Ti2Pt3Cu4 in C2/m | r2SCAN | ratio of absorption cross-section to particle volume for a small sphere suspended in water at wavelengths of 400 to 700 nm 9.2 μm²/μm³ | ratio of absorption cross-section to particle volume for a small sphere suspended in water at wavelengths of 700 to 1350 nm 3.8 μm²/μm³
Ba3Pd2Bi4 in C2/m | r2SCAN+rVV10 | ratio of absorption cross-section to particle volume for a small sphere suspended in water at wavelengths of 400 to 700 nm 15 μm²/μm³ | ratio of absorption cross-section to particle volume for a small sphere suspended in water at wavelengths of 700 to 1350 nm 3.8 μm²/μm³
Sr3Pd3Zn8 in Immm | r2SCAN | ratio of absorption cross-section to particle volume for a small sphere suspended in water at wavelengths of 400 to 700 nm 24 μm²/μm³ | ratio of absorption cross-section to particle volume for a small sphere suspended in water at wavelengths of 700 to 1350 nm 4.6 μm²/μm³
ScCu2Zn2 in I4/mmm | r2SCAN | ratio of absorption cross-section to particle volume for a small sphere suspended in water at wavelengths of 400 to 700 nm 23 μm²/μm³ | ratio of absorption cross-section to particle volume for a small sphere suspended in water at wavelengths of 700 to 1350 nm 2.8 μm²/μm³
SrPd4Sn6 in I-42m | r2SCAN | ratio of absorption cross-section to particle volume for a small sphere suspended in water at wavelengths of 400 to 700 nm 16 μm²/μm³ | ratio of absorption cross-section to particle volume for a small sphere suspended in water at wavelengths of 700 to 1350 nm 4.7 μm²/μm³
Ba2Zn2In in Immm | r2SCAN | ratio of absorption cross-section to particle volume for a small sphere suspended in water at wavelengths of 400 to 700 nm 22 μm²/μm³ | ratio of absorption cross-section to particle volume for a small sphere suspended in water at wavelengths of 700 to 1350 nm 5.3 μm²/μm³
YTi4Co5 in P4/mmm | r2SCAN | ratio of absorption cross-section to particle volume for a small sphere suspended in water at wavelengths of 400 to 700 nm 8.8 μm²/μm³ | ratio of absorption cross-section to particle volume for a small sphere suspended in water at wavelengths of 700 to 1350 nm 5.6 μm²/μm³
RhIrGa2 in P4/mmm | r2SCAN | ratio of absorption cross-section to particle volume for a small sphere suspended in water at wavelengths of 400 to 700 nm 14 μm²/μm³ | ratio of absorption cross-section to particle volume for a small sphere suspended in water at wavelengths of 700 to 1350 nm 6.9 μm²/μm³
MgIn5Sn2 in Pbam | r2SCAN | ratio of absorption cross-section to particle volume for a small sphere suspended in water at wavelengths of 400 to 700 nm 4.1 μm²/μm³ | ratio of absorption cross-section to particle volume for a small sphere suspended in water at wavelengths of 700 to 1350 nm 1.0 μm²/μm³
Y3Ni2Sn7 in Cmmm | r2SCAN | ratio of absorption cross-section to particle volume for a small sphere suspended in water at wavelengths of 400 to 700 nm 14 μm²/μm³ | ratio of absorption cross-section to particle volume for a small sphere suspended in water at wavelengths of 700 to 1350 nm 4.1 μm²/μm³
LaNi2Ga3 in Cmcm | r2SCAN | ratio of absorption cross-section to particle volume for a small sphere suspended in water at wavelengths of 400 to 700 nm 16 μm²/μm³ | ratio of absorption cross-section to particle volume for a small sphere suspended in water at wavelengths of 700 to 1350 nm 5.4 μm²/μm³
Y4SnGe2 in I-42d | r2SCAN | ratio of absorption cross-section to particle volume for a small sphere suspended in water at wavelengths of 400 to 700 nm 16 μm²/μm³ | ratio of absorption cross-section to particle volume for a small sphere suspended in water at wavelengths of 700 to 1350 nm 4.9 μm²/μm³
Co2GeP in P21/c | r2SCAN | ratio of absorption cross-section to particle volume for a small sphere suspended in water at wavelengths of 400 to 700 nm 12 μm²/μm³ | ratio of absorption cross-section to particle volume for a small sphere suspended in water at wavelengths of 700 to 1350 nm 2.6 μm²/μm³
Pd3AuSb in C2/c | r2SCAN | ratio of absorption cross-section to particle volume for a small sphere suspended in water at wavelengths of 400 to 700 nm 21 μm²/μm³ | ratio of absorption cross-section to particle volume for a small sphere suspended in water at wavelengths of 700 to 1350 nm 5.5 μm²/μm³
Ca2MgSn8 in P4/mmm | r2SCAN | ratio of absorption cross-section to particle volume for a small sphere suspended in water at wavelengths of 400 to 700 nm 10 μm²/μm³ | ratio of absorption cross-section to particle volume for a small sphere suspended in water at wavelengths of 700 to 1350 nm 2.2 μm²/μm³
Ta2RuAu in I4/mmm | r2SCAN | ratio of absorption cross-section to particle volume for a small sphere suspended in water at wavelengths of 400 to 700 nm 12 μm²/μm³ | ratio of absorption cross-section to particle volume for a small sphere suspended in water at wavelengths of 700 to 1350 nm 4.6 μm²/μm³
La5InTe4 in I4/m | r2SCAN+rVV10 | ratio of absorption cross-section to particle volume for a small sphere suspended in water at wavelengths of 400 to 700 nm 20 μm²/μm³ | ratio of absorption cross-section to particle volume for a small sphere suspended in water at wavelengths of 700 to 1350 nm 11 μm²/μm³
La2RhZn5 in Cmcm | r2SCAN | ratio of absorption cross-section to particle volume for a small sphere suspended in water at wavelengths of 400 to 700 nm 18 μm²/μm³ | ratio of absorption cross-section to particle volume for a small sphere suspended in water at wavelengths of 700 to 1350 nm 3.9 μm²/μm³
YMgZnIn in F-43m | r2SCAN | ratio of absorption cross-section to particle volume for a small sphere suspended in water at wavelengths of 400 to 700 nm 11 μm²/μm³ | ratio of absorption cross-section to particle volume for a small sphere suspended in water at wavelengths of 700 to 1350 nm 6.4 μm²/μm³
Zr7In3 in C2/m | r2SCAN | ratio of absorption cross-section to particle volume for a small sphere suspended in water at wavelengths of 400 to 700 nm 15 μm²/μm³ | ratio of absorption cross-section to particle volume for a small sphere suspended in water at wavelengths of 700 to 1350 nm 4.8 μm²/μm³
YAu4 in I4/m | r2SCAN | ratio of absorption cross-section to particle volume for a small sphere suspended in water at wavelengths of 400 to 700 nm 18 μm²/μm³ | ratio of absorption cross-section to particle volume for a small sphere suspended in water at wavelengths of 700 to 1350 nm 4.5 μm²/μm³
LaZn3Ga2 in C2/m | r2SCAN | ratio of absorption cross-section to particle volume for a small sphere suspended in water at wavelengths of 400 to 700 nm 11 μm²/μm³ | ratio of absorption cross-section to particle volume for a small sphere suspended in water at wavelengths of 700 to 1350 nm 3.8 μm²/μm³
Sc3MoC3 in Cmcm | r2SCAN | ratio of absorption cross-section to particle volume for a small sphere suspended in water at wavelengths of 400 to 700 nm 16 μm²/μm³ | ratio of absorption cross-section to particle volume for a small sphere suspended in water at wavelengths of 700 to 1350 nm 5.3 μm²/μm³
LuMn2Si2 in I4/mmm | r2SCAN | ratio of absorption cross-section to particle volume for a small sphere suspended in water at wavelengths of 400 to 700 nm 15 μm²/μm³ | ratio of absorption cross-section to particle volume for a small sphere suspended in water at wavelengths of 700 to 1350 nm 5.0 μm²/μm³